Computed values

C10H11BrN3O3Re in #2 by r2SCAN+rVV10 -> energy above the convex hull 209 meV per atom, cohesive energy 4.96 eV/atom, density 2.51 g cm⁻³, ΔE_f with SOC -0.292 eV/atom
Mg2Al2S3Te2 in #164 by rev-vdW-DF2 -> stiffness matrix element C13 12.71 GPa, stiffness matrix element C33 53.35 GPa, stiffness matrix element C44 13.64 GPa, ν_VRH 0.254